Simulation summary

formula; symmetry; system; functional; remark; result
Tl3MnIn3Br8; R-3m, No. 166; -; r2SCAN+U+rVV10; -; ⟨μ_spin(Mn)⟩ including induced moments 5 μ_B
HgTlAt; P4/nmm; -; r2SCAN+rVV10; -; average volume per atom 35.8 Å³ per atom
ordered MnCo2Ge0.25Si0.75; R-3m, No. 166; -; r2SCAN + spin-orbit coupling; -; "magnetocrystalline anisotropy K 0.0059 MJ/m³; magneto-crystalline anisotropy energy E_MCA 0.0005 meV per magnetic atom; magnetocrystalline anisotropy field μ₀H_A 0.011 T; hardness parameter κ 0.07; theoretical (BH)_max 12 kJ/m³; net spin magnetization 1.32 T"
C4H12Sn; Pnma, No. 62; -; r2SCAN+D3(BJ); doubtful; reciprocal of the direction-averaged inverse hole effective mass 5.534 m_0
Cd3ZnTe4; I-42m; Li on Zn's site, in the growth that favours it most; r2SCAN+rVV10 with HSE06 band edges; -; "E_f(q = +1, EF = E_VBM) 1.25 eV; E_f(q = 0, EF = E_VBM) 0.91 eV; E_f(q = -1, EF = E_VBM) 0.97 eV"
Cu6Au5Sb; Immm, No. 71; -; r2SCAN; -; D(EF) with spin-orbit interaction 0.29 per eV per atom
RhSn; P6_3/mmc, No. 194; -; PBEsol; -; lowest q = 0 optical phonon frequency ν_opt (minus sign if imaginary) 147.0 1/cm
CsNpO4; P21/c; -; r2SCAN; -; "energy above the ground-state hull 0.0 meV per atom; E_coh per atom 5.37 eV/atom; crystal density 6.42 g cm⁻³; SOC-corrected formation energy -2.685 eV/atom"
ordered MnSe1.5S0.5; Pm, No. 6; evaluated at temperature T = 300 K; r2SCAN+rVV10; -; "median speed of the phonons responsible for heat conduction along the hardest heat-flow direction 0.87 km s⁻¹; median τph (heat carriers, lowest-κ direction) 31 ps"
Tl2CoGeO6; R3, No. 146; -; r2SCAN+U; -; magnetization M 0.00 μB per atom
Zr2TiZnN; P4/mmm, No. 123; -; r2SCAN; -; "site-projected magnetic moment of Zr 0.05 μ_B; site-projected magnetic moment of Ti 0.38 μ_B"
C12H8N2O4S3; P-1, No. 2; -; r2SCAN+rVV10; -; "N 2p orbital occupancy per atom 1.8; DOS-weighted average of E − E_VBM over occupied N 2p states -8.06 eV; S 3p orbital occupancy per atom 3.8; DOS-weighted average of E − E_VBM over occupied S 3p states -2.82 eV"